Y-Ga compound YGa₂ (P6/mmm, hexagonal) by r2SCAN => energy liberated by reaction with solid Al 0.00 eV per Al atom, weight gain in the first step of aluminum uptake 0.0 %